Q: What does r2SCAN+rVV10 give for triclinic Bi2Sn5O13 (P-1)?
A: The cell volume is 556.4 Å³ and the number of formula units Z is 2.

Task: estimate the r²SCAN result for hexagonal Mn5Ru (P-62m).
Answer: cell volume V 65.95 Å³ and number of atoms in the cell 6

Q: What does PBEsol give for Au13Cu2 (P-1)?
A: The unit-cell volume is 245.4 Å³, the number of atoms in the cell is 15 and the volume per atom is 16.36 Å³.

Q: What does PBEsol give for tetragonal PtAgCu2 (I-4m2)?
A: The unit cell volume is 109.4 Å³ and the number of atoms in the cell is 8.

Task: estimate the r2SCAN+rVV10 result for Sb2Sr2CaZn2O8 (I4/mmm).
Answer: unit cell volume (30 atoms) 427.0 Å³

Task: estimate the PBEsol result for In2ZrTiF10 (C2/m).
Answer: unit cell volume 543.7 Å³, number of formula units Z 2 and volume per atom 19.42 Å³

Q: What does r2SCAN+U give for hexagonal KCrVF6 (P6_3mc)?
A: The cell volume V is 277.7 Å³ and the number of atoms in the cell is 18.

Q: What does r²SCAN give for hexagonal ZnAu2Ga (P6_3/mmc)?
A: The unit cell volume (8 atoms) is 139.5 Å³.